{"compound": "Mg2CdZnO4", "space_group": "Cm, No. 8", "system": "biaxially strained by +1% in the (001) plane, cell otherwise fixed", "method": "r2SCAN", "mean nearest-neighbor separation [Å]": 2.005, "shortest Cd nearest-neighbour distance [Å]": 2.153, "first-shell Cd bond distance (max.) [Å]": 2.192}
{"compound": "PrSeCl", "space_group": "P4/nmm, No. 129", "system": "using the PrTeCl cell parameters", "method": "PBEsol", "mean nearest-neighbor separation [Å]": 3.051, "mean bond length between the Se site and its 13 nearest neighbours [Å]": 3.541}
{"compound": "CaMnTeSO8", "space_group": "P3m1, No. 156", "system": "using the CaMgTeSO8 cell parameters", "method": "r2SCAN", "mean nearest-neighbor separation [Å]": 1.737, "mean bond length between the Mn site and its 6 nearest neighbours [Å]": 2.114}
{"compound": "SnSbTe3", "space_group": "R-3", "system": "on the lattice of SnBiTe3", "method": "rev-vdW-DF2", "mean nearest-neighbor separation [Å]": 2.870, "mean bond length between the Sb site and its 6 nearest neighbours [Å]": 3.155}
{"compound": "CaCo2Ge2", "space_group": "I4/mmm", "system": "on the lattice of CaCo2Sn2", "method": "r2SCAN", "mean nearest-neighbor separation [Å]": 2.569, "mean bond length between the Ge site and its 4 nearest neighbours [Å]": 2.350}
{"compound": "HfFe4Zr", "space_group": "F-43m, No. 216", "system": "using the HfFe4Pd cell parameters", "method": "r2SCAN", "mean nearest-neighbor separation [Å]": 2.579, "mean bond length between the Zr site and its 16 nearest neighbours [Å]": 2.894}
{"compound": "ScPtIn2", "space_group": "I4/mmm, No. 139", "system": "(100) facet, 4.5 Å thick", "method": "r2SCAN", "mean nearest-neighbor separation [Å]": 2.791, "film thickness (nucleus to nucleus) [Å]": 2.958, "minimum nearest-neighbour distance [Å]": 2.601}
{"compound": "NiW3B4", "space_group": "Cm, No. 8", "system": "sheared by +1.8% between the [100] and [010] axes", "method": "r2SCAN", "mean nearest-neighbor separation [Å]": 2.025, "shortest W nearest-neighbour distance [Å]": 2.257, "first-shell W bond distance (max.) [Å]": 2.410}
{"compound": "FePd2Au", "space_group": "P4/mmm", "system": "spins 120° spiral", "method": "PBEsol", "mean nearest-neighbor separation [Å]": 2.642}
{"compound": "CuBS2", "space_group": "I-42d, No. 122", "system": "sheared by +1.12% between the [110] and [001] axes", "method": "HSE06", "mean nearest-neighbor separation [Å]": 2.023, "shortest S nearest-neighbour distance [Å]": 1.933, "first-shell S bond distance (max.) [Å]": 1.943}
{"compound": "Sr3Cu2In4", "space_group": "C2/m, No. 12", "system": "(110) facet, 17.2 Å thick", "method": "r2SCAN", "mean nearest-neighbor separation [Å]": 2.889, "film thickness (nucleus to nucleus) [Å]": 15.49, "minimum nearest-neighbour distance [Å]": 2.650}
{"compound": "Nb2Rh", "space_group": "I4/mcm, No. 140", "system": "(101) facet, 6.0 Å thick", "method": "r2SCAN", "mean nearest-neighbor separation [Å]": 2.588, "film thickness (nucleus to nucleus) [Å]": 4.236, "minimum nearest-neighbour distance [Å]": 2.537}
{"compound": "Y2C electride", "space_group": "R-3m", "system": "+5.4% shear strain between [0001] and [11-20]", "method": "r2SCAN", "mean nearest-neighbor separation [Å]": 2.480, "shortest Y nearest-neighbour distance [Å]": 2.480, "first-shell Y bond distance (max.) [Å]": 2.493}